Calculated properties

compound & symmetry & method & result \\
\hline
MgTaN$_2$ & I4$_1$/amd, #141 & r²SCAN & density of states at the Fermi level with spin-orbit coupling 0.20 per eV per atom; cohesive energy per atom with spin-orbit coupling (SOC) 5.99 eV/atom \\
TiTaMoGa & P4mm, #99 & r²SCAN & density of states at the Fermi level with spin-orbit coupling 0.36 per eV per atom \\
Y2Pd3AgSn4 & P-4m2 & r²SCAN & density of states at the Fermi level with spin-orbit coupling 0.41 per eV per atom \\
La$_6$Rh$_2$PtN & R3, #146 & r²SCAN & density of states at the Fermi level with spin-orbit coupling 0.79 per eV per atom; cohesive energy per atom with spin-orbit coupling (SOC) 5.19 eV/atom \\
Hf$_3$Zr$_3$CuSb$_2$ & P$\bar{6}$2m, #189 & r²SCAN & density of states at the Fermi level with spin-orbit coupling 0.82 per eV per atom \\
TlCrOsO6 & P312 & r²SCAN & density of states at the Fermi level with spin-orbit coupling 0.31 per eV per atom \\
Hf$_2$MoCu & P4/mmm, #123 & r²SCAN & density of states at the Fermi level with spin-orbit coupling 0.84 per eV per atom \\
Nb$_{12}$PtZn$_3$ & Pmmm, #47 & r²SCAN & density of states at the Fermi level with spin-orbit coupling 0.99 per eV per atom; cohesive energy per atom with spin-orbit coupling (SOC) 5.51 eV/atom \\
ErPt$_3$Al$_5$ & Pnma, #62 & r²SCAN & density of states at the Fermi level with spin-orbit coupling 0.30 per eV per atom \\
SrAu2Al4 & Pnma & r²SCAN & density of states at the Fermi level with spin-orbit coupling 0.29 per eV per atom \\
CsKUSe$_4$ & Cmcm, #63 & r2SCAN+rVV10 & density of states at the Fermi level with spin-orbit coupling 0.07 per eV per atom \\
PtAu3 & P-6m2 & r²SCAN & density of states at the Fermi level with spin-orbit coupling 0.40 per eV per atom \\